Within DFT-r2SCAN, NaBaAlWO6 (space group P1) is found to have a modulus of rigidity (G) of 40 GPa and a modulus of elasticity in tension of 100 GPa.

Within DFT-r2SCAN, Sr2LaAg2 (space group P4/mbm) is found to have a modulus of rigidity (G) of 12.9 GPa, a modulus of elasticity in tension of 34.0 GPa, a Poisson ratio of 0.32, a ρ of 5.32 g/cm3, a bulk modulus (K) of 31.8 GPa and an elastic anisotropy index Aᵁ of 0.24.